According to r²SCAN, Ba₃Cu₂Ag₄ intermetallic in C2/m has a field gradient Vzz (Cu) of 4.51 ×10²¹ V/m², a field gradient's asymmetry (Cu) of 0.06, a quadrupole coupling size (Cu) of 24.0 MHz and a highest NQR line (Cu) of 12.0 MHz.
According to r²SCAN+rVV10, SrYAlSe₄ (strontium yttrium aluminum selenide) in P2₁/m has a field gradient Vzz (Al) of 0.70 ×10²¹ V/m², a field gradient's asymmetry (Al) of 0.66, a quadrupole coupling size (Al) of 2.49 MHz and a highest NQR line (Al) of 0.698 MHz.
According to r²SCAN, Na₃Rh₃TiS₈ (sodium rhodium titanium sulfide) in R3̄m has a field gradient Vzz (Ti) of 0.83 ×10²¹ V/m², a field gradient's asymmetry (Ti) of 0.00, a quadrupole coupling size (Ti) of 4.93 MHz and a highest NQR line (Ti) of 1.06 MHz.
According to r²SCAN+U+rVV10, FePtBr₆ (iron platinum bromide) in C2/c has a field gradient Vzz (Fe) of 19.6 ×10²¹ V/m² and a field gradient's asymmetry (Fe) of 0.09.
According to r²SCAN, ZrPt5Zn4 in P4/mmm has a field gradient Vzz (Zr) of -3.81 ×10²¹ V/m², a field gradient's asymmetry (Zr) of 0.00, a quadrupole coupling size (Zr) of 16.2 MHz and a highest NQR line (Zr) of 4.86 MHz.
At the r²SCAN level, Zr6Ga2Al in P-62m shows a field gradient Vzz (Ga) of 6.44 ×10²¹ V/m², a field gradient's asymmetry (Ga) of 0.04, a quadrupole coupling size (Ga) of 26.6 MHz, a highest NQR line (Ga) of 13.3 MHz, a field gradient Vzz (Al) of 0.06 ×10²¹ V/m² and a field gradient's asymmetry (Al) of 0.54.
At the r²SCAN level, Dion–Jacobson RbNdTa₂O₇ in P4/mmm shows a field gradient Vzz (Rb) of 1.99 ×10²¹ V/m², a field gradient's asymmetry (Rb) of 0.00, a quadrupole coupling size (Rb) of 6.41 MHz, a highest NQR line (Rb) of 3.20 MHz, a field gradient Vzz (Ta) of -13.6 ×10²¹ V/m² and a field gradient's asymmetry (Ta) of 0.00.
According to r²SCAN+rVV10, TlIrO₃ (thallium iridium oxide) in R3̄ has a field gradient Vzz (Tl) of 2.06 ×10²¹ V/m², a field gradient's asymmetry (Tl) of 0.00, a field gradient Vzz (O) of -7.57 ×10²¹ V/m², a field gradient's asymmetry (O) of 0.32, a quadrupole coupling size (O) of 4.69 MHz and a highest NQR line (O) of 1.38 MHz.
According to r²SCAN, Sr2Pd4Ga3Al in P-4m2 has a field gradient Vzz (Sr) of 0.81 ×10²¹ V/m², a field gradient's asymmetry (Sr) of 0.62, a quadrupole coupling size (Sr) of 6.01 MHz, a highest NQR line (Sr) of 0.969 MHz, a field gradient Vzz (Al) of -0.24 ×10²¹ V/m² and a field gradient's asymmetry (Al) of 0.00.
According to r²SCAN+rVV10, InPO₃ in P4̄2₁c has a field gradient Vzz (P) of -7.73 ×10²¹ V/m² and a field gradient's asymmetry (P) of 0.64.
According to r²SCAN, CaAu₂Al₂ intermetallic in I4/mmm has a field gradient Vzz (Ca) of 1.93 ×10²¹ V/m², a field gradient's asymmetry (Ca) of 0.00, a quadrupole coupling size (Ca) of 1.90 MHz, a highest NQR line (Ca) of 0.407 MHz, a field gradient Vzz (Al) of -0.46 ×10²¹ V/m² and a field gradient's asymmetry (Al) of 0.00.
At the r²SCAN level, K₄Nb₂Si₈O₂₃ in P1̄ shows a field gradient Vzz (Nb) of -5.25 ×10²¹ V/m², a field gradient's asymmetry (Nb) of 0.04, a quadrupole coupling size (Nb) of 40.6 MHz and a highest NQR line (Nb) of 6.77 MHz.